DFT results

Q: What does r2SCAN give for SrCaCu2 in Fm-3m, no. 225?
A: The electron-phonon resistivity at 300 K is 18.4 uOhm cm.

Task: estimate the r2SCAN result for PtS in P42/m (at 600 K).
Answer: lattice contribution to the thermal conductivity 13 W/m·K, phonon thermal conductivity of the isotopically pure crystal 14 W/m·K, phonon thermal conductivity for a grain size of 100 nm 7.4 W/m·K, thermal diffusivity of the lattice 5.8 mm²/s, constant-volume heat capacity 2.32 MJ/(m³ K) and C_v-weighted anharmonic phonon linewidth as % of frequency 0.41

Q: What does r2SCAN give for defect-spinel aluminum sulfide (at T = 600 K)?
A: The lattice thermal conductivity κ_L of an individual 100 nm crystallite along the a axis is 2.5 W/m·K, the κ_L ∥ b (within one 100 nm grain) is 2.5 W/m·K and the intragranular κ_lat along the c axis (grain size 100 nm) is 2.2 W/m·K.

Task: estimate the r2SCAN+rVV10 result for Y6CTe3Se2 in C2/m, no. 12.
Answer: ε″ (interband, 0.5 eV) 23, ε″ (interband, 0.75 eV) 8.0, ε″ (interband, 1 eV) 10, ε″ (interband, 1.25 eV) 8.3, ε″ (interband, 1.5 eV) 6.7 and ε″ (interband, 2 eV) 5.2

Q: What does r2SCAN give for Li2CrTiSe4 in P2/m, no. 10?
A: The Cr 3d orbital occupancy per atom is 4.7, the occupied Cr 3d band centre relative to E_F is -2.84 eV, the Ti 3d orbital occupancy per atom is 2.7, the occupied Ti 3d band centre relative to E_F is -2.63 eV, the Se 4p orbital occupancy per atom is 4.9 and the occupied Se 4p band centre relative to E_F is -3.58 eV.

Q: What does r2SCAN give for BaCaGe in Pnma, no. 62?
A: The atomic volume is 33.3 Å^3/atom.

Task: estimate the r2SCAN result for SrPdAlSi2 in I-4m2, no. 119.
Answer: bulk modulus B 94 GPa

Q: What does r2SCAN give for Y2RhIrSi4 in Amm2, no. 38?
A: The maximum ρλ over the transport axes is 40.1 ×10⁻¹⁶ Ω m².

Task: estimate the r2SCAN result for ScRh5Sb in P4/mmm, no. 123.
Answer: density of states within about 0.2 eV of the Fermi energy 0.931 states/eV per atom

Q: What does r2SCAN+rVV10 give for Rb2PbPuSe4 in P2/m, no. 10?
A: The root mean square displacement (RMSD) of Rb along the crystallographic a axis at 298 K is 0.148 Å, the Rb rms displacement from equilibrium along b, ⟨u_b²⟩^(1/2), at 298 K is 0.143 Å, the root-mean-square displacement of rubidium along the c axis at 298 K is 0.133 Å, the root mean square displacement (RMSD) of Pb along the crystallographic a axis at 298 K is 0.120 Å, the Pb rms displacement from equilibrium along b, ⟨u_b²⟩^(1/2), at 298 K is 0.122 Å and the root-mean-square displacement of lead along the c axis at 298 K is 0.123 Å.

Q: What does r2SCAN give for Li3Mg2OsO6 in C2/m?
A: The atomic volume is 9.2 Å^3/atom.

Task: estimate the r2SCAN+U result for Ca2Cr2O7 in C2/m, no. 12.
Answer: mean on-site force constant Φ_ii of Ca 119 N/m, mean on-site force constant Φ_ii of Cr 673 N/m and mean on-site force constant Φ_ii of O 213 N/m